Calculated properties

Within r2SCAN+rVV10, monoclinic CeSCl [No. 14] is found to have a separation of the two highest valence bands in the VBM spin channel of 0.00 eV and a ΔE to VB top of opposite spin of 1.66 eV. Within r2SCAN, RhAl7 [Fm-3m] is found to have an unscreened Drude ħω_p of 6.70 eV, a lowest plasmon energy of 16.94 eV, a localized surface plasmon resonance quality factor −ε1/ε2 at 633 nm of 0.55, a solar-weighted absorptance of an optically thick sample of 25 %, a T_lum (film thickness 10 nm) of 12 % and a ⟨ε2^inter⟩ (800–2500 nm) of 76. monoclinic La₄Pd₃Au₅ [No. 6] was studied in r2SCAN, where its average volume per atom equals 22.9 Å^3/atom. MgZr(BO3)2 [P312] was studied in r2SCAN, where its magnetic moment per atom equals 0.00 μ_B/atom. Within r2SCAN, a monoclinic Ba₅Pd₃(151̄) slab [No. 12] is found to have a surface energy γ of 0.42 J/m^2. Within HSE06, Li10SiP2S12 [P42mc] is found to have a me* of 0.53 m₀. rhombohedral Y₄MgRuZn₂ [No. 166] was studied in r2SCAN, where its modulus of the ruthenium nuclear quadrupole coupling e²Qq/h equals 58.3 MHz, its highest ν_NQR(Ru) equals 17.5 MHz, its Vzz(Zn) equals 0.70 ×10²¹ V/m², its zinc electric field gradient (EFG) asymmetry parameter equals 0.00, its modulus of the zinc nuclear quadrupole coupling e²Qq/h equals 2.07 MHz and its highest ν_NQR(Zn) equals 0.622 MHz. orthorhombic BaMg₇Zn₅ [No. 44] was studied in r2SCAN, where its elastic stiffness constant C11 equals 97.1 GPa, its elastic stiffness constant C12 equals 22.1 GPa, its elastic stiffness constant C13 equals 20.0 GPa, its elastic stiffness constant C22 equals 99.0 GPa, its elastic stiffness constant C23 equals 16.4 GPa and its elastic stiffness constant C33 equals 106 GPa. Within r2SCAN, tetragonal KCmS₄ [No. 125] is found to have a separation of the two highest valence bands in the VBM spin channel of 0.59 eV. orthorhombic LaLuPt₂ [No. 38] was studied in PET-MAD-S 1.6 (machine-learned potential), where its softest optical mode frequency at q = 0 (negative if unstable) equals 60.11 cm^-1. Within r2SCAN, a tetragonal BeGeP₂(110) slab [No. 122] is found to have an E_vac − E_VBM of 5.64 eV. Within r2SCAN+rVV10, LiTlCe2S4 [Cmcm] is found to have a magnetic moment per atom of 0.00 μ_B/atom. Within r2SCAN, hexagonal VMnB₄ [No. 191] is found to have a modulus of the manganese nuclear quadrupole coupling e²Qq/h of 19.6 MHz, a highest ν_NQR(Mn) of 5.87 MHz, a Vzz(B) of 0.66 ×10²¹ V/m², a boron electric field gradient (EFG) asymmetry parameter of 0.00, a modulus of the boron nuclear quadrupole coupling e²Qq/h of 0.651 MHz and a highest ν_NQR(B) of 0.326 MHz. Within r2SCAN, the (01-12) surface of Mg2Rh3Sb2 [R3m] (ending in half a plane of Mg over Mg and 2 Rh and, on the other side, ending in half a plane of Mg over Rh) is found to have a mean surface energy γ of 1.27 J/m^2 and an isotropic part of the mean tensile surface stress of 0.7 N/m. Rh2Ga [Pnma] was studied in r2SCAN, where its B0 equals 226 GPa. Within r2SCAN, rhombohedral Ag₂ZrTeO₆ [No. 148] is found to have a 4d-projected electron count per Ag site in the occupied bands of 9.9, a centroid of the occupied Ag 4d PDOS (E_VBM = 0) of -1.21 eV, a 4d-projected electron count per Zr site in the occupied bands of 1.8, a centroid of the occupied Zr 4d PDOS (E_VBM = 0) of -4.29 eV, a 5s-projected electron count per Te site in the occupied bands of 0.6 and a centroid of the occupied Te 5s PDOS (E_VBM = 0) of -10.22 eV. orthorhombic FeMnSb₂O₈ [No. 65] was studied in r2SCAN, where its crystallographic density Dx equals 5.947 g/cc, its nearest-neighbor distance averaged over all atoms equals 1.975 Å, its unit-cell edge length a equals 6.455 Å, its lattice parameter b equals 6.865 Å, its lattice constant c equals 6.078 Å and its average of the 6 shortest interatomic distances from the Fe site equals 2.028 Å. Within r2SCAN, CaZnP [C2/m] is found to have a highest phonon frequency ω_max of 340 cm^-1, a highest LO phonon frequency at Γ of 340 cm^-1, an average phonon frequency of 185 cm^-1, a Debye characteristic temperature from the first moment of the phonon spectrum of 356 K, a largest phonon band gap of 0 cm^-1 and an E_ZPE of 34.5 meV atom⁻¹. Ba3PdAu [C2/m] was studied in r2SCAN, where its Vzz(Pd) equals -3.06 ×10²¹ V/m², its palladium electric field gradient (EFG) asymmetry parameter equals 0.33, its modulus of the palladium nuclear quadrupole coupling e²Qq/h equals 48.9 MHz and its highest ν_NQR(Pd) equals 14.4 MHz. ZrWO4 [I41/amd] was studied in r2SCAN+U, where its F_vib(50 K) equals 71 meV atom⁻¹, its F_vib(100 K) equals 70 meV atom⁻¹, its F_vib(200 K) equals 62 meV atom⁻¹, its F_vib(298 K) equals 48 meV atom⁻¹, its F_vib(600 K) equals -30 meV atom⁻¹ and its F_vib(1000 K) equals -190 meV atom⁻¹. tetragonal BaSiP₂ [No. 122] was studied in r2SCAN+rVV10 and r2SCAN, where its αe equals 0.634, its electron polaron binding energy equals 20 meV, its electron-polaron mass m_pol equals 0.49 m₀, its Fröhlich electron-phonon coupling parameter for holes equals 0.704, its E_bind of the hole polaron equals 22 meV and its h⁺ polaron eff. mass equals 0.64 m₀. orthorhombic ordered Sn₀.₁Si₀.₄Ge₀.₅ [No. 44] was studied in HSE06, where its calculated electronic band gap equals 0.76 eV. Fluorine replacing selenium (F_{Se}) in cubic BiIrSe [No. 198] was studied in r2SCAN with HSE06 band edges (remark: further charges may be stable), where its (0/+) donor level above the valence band equals 1.17 eV and its (0/+) donor level below the conduction band equals 0.01 eV. Within HSE06, Cu2Al2TeS3 [C2] is found to have a magnetic moment per atom of 0.00 μ_B/atom.